formula; symmetry; method; result
NbTe2; R3m; r2SCAN+rVV10; "absorptive part of the interband relative permittivity at 3 eV 9.3; absorptive part of the interband relative permittivity at 5 eV 11"
NiP2Se6; C2; HSE06 + spin-orbit coupling; "intrinsic S at T = 300 K (DOS scattering model) 860 uV/K; intrinsic S at T = 600 K (DOS scattering model) 424 uV/K; intrinsic S at T = 900 K (DOS scattering model) 255 uV/K"